| compound | space group | case | functional | result |
|---|---|---|---|---|
| Zn2Ba2P2O | C2/m, monoclinic | - | DFT (r2SCAN) | rms displacement at 298 K (Ba, a) 0.094 Å; rms displacement at 298 K (Ba, b) 0.099 Å; rms displacement at 298 K (Ba, c) 0.098 Å; rms displacement at 298 K (Zn, a) 0.094 Å; rms displacement at 298 K (Zn, b) 0.090 Å; rms displacement at 298 K (Zn, c) 0.107 Å |
| BiIn2As | I-42d, tetragonal | - | r2SCAN+rVV10 | nearest neighbours (In–As) 2.65 Å; nearest neighbours (In–Bi) 2.89 Å |
| Al5Ga2Sb7 | R3m, rhombohedral | - | SevenNet-l3i5 (machine-learned potential) | bulk modulus 39 GPa |
| WSe2(0001) (P6_3/mmc)/CaO(100) (Fm-3m) | - | - | r2SCAN+rVV10 | work of separation 0.389 J/m²; shortest distance across 3.22 Å; interface dipole 0.258 eV |
| Nb7Si2N10 | P63/mmc | gap: HSE06, wavelength: 248, period: 100, width: 30, height: 150 | Meep, on r2SCAN | wire-grid extinction ratio at 248 nm 50.6 dB; wire-grid transmittance at 248 nm 41 % |
| Ba2FeSbS5 | Pnma | (011) surface, ending in BaS over SbS2 | r2SCAN+rVV10 | outer atoms move out from slab middle (S) -0.07 Å; outer atoms move out from slab middle (Ba) -0.18 Å |
| Nb2YC3 | P-3m1, trigonal | - | DFT (r2SCAN) | energy above competing phases 20 meV/atom; states at Fermi level 0.31 per eV per atom |
| TaHf2ScC4 | P2/m, monoclinic | - | DFT-LDA | density of states within about 0.4 eV of the Fermi level 0.162 states/eV per atom |
| Sr6SbAs2P | P21/c | - | r2SCAN+rVV10 | energy above hull 97 meV/atom; cohesive energy 3.63 eV/atom; density 3.77 g/cm³; formation energy with spin-orbit coupling -1.221 eV/atom |
| TiPtBa2O6 | Fm-3m, cubic | - | DFT (r2SCAN) | shear modulus 98.9 GPa; Young's modulus 251 GPa; Poisson ratio 0.27; density 7.91 g/cm³; hydrostatic bulk modulus 180 GPa; universal anisotropy index 0.00 |
| ZnTl2Br8 | C2/m, monoclinic | - | r2SCAN+rVV10 | volume 32.1 Å³ per atom |
| RhTa3Zr2 | P6_3/mmc, hexagonal | - | DFT (r2SCAN) | resistivity times mean free path along worst axis 20.5 ×10⁻¹⁶ Ω m² |